Calculated properties

When SrIrPtSn2 (P4/nmm) is calculated with r2SCAN meta-GGA, the density of states at the Fermi level with spin-orbit coupling is 0.56 per eV per atom.
We ran r²SCAN+rVV10 on Ca$_2$Ge$_2$Bi (No. 65) and found that its density of states at the Fermi level with spin-orbit coupling is 0.35 per eV per atom.
We ran r²SCAN+rVV10 on La$_3$SbTe$_2$ (No. 71) and found that its density of states at the Fermi level with spin-orbit coupling is 0.52 per eV per atom.
We ran r2SCAN meta-GGA on Ti8Co2Bi (C2/m) and found that its density of states at the Fermi level with spin-orbit coupling is 0.81 per eV per atom.
When SnGa$_8$In$_3$ (No. 156) is calculated with r2SCAN meta-GGA, the density of states at the Fermi level with spin-orbit coupling is 0.38 per eV per atom.
We ran r2SCAN meta-GGA on PtZr$_2$Hf (No. 44) and found that its density of states at the Fermi level with spin-orbit coupling is 1.02 per eV per atom and its binding energy per atom relative to free atoms (SOC included) is 6.10 eV atom⁻¹.
We ran r²SCAN+rVV10 on Th$_2$YK$_3$S$_6$ (No. 12) and found that its density of states at the Fermi level with spin-orbit coupling is 0.53 per eV per atom.
We ran r2SCAN meta-GGA on Ir$_3$Ru$_3$V$_2$ (No. 6) and found that its density of states at the Fermi level with spin-orbit coupling is 0.94 per eV per atom and its binding energy per atom relative to free atoms (SOC included) is 6.22 eV atom⁻¹.